Crystal	Space group	Theory	U 6d PDOS at EF (states/eV/U atom)	U 5f PDOS at EF (states/eV/U atom)	Co 3d PDOS at EF (states/eV/Co atom)
UCo5	R-3m	r2SCAN	0.33	0.79	0.70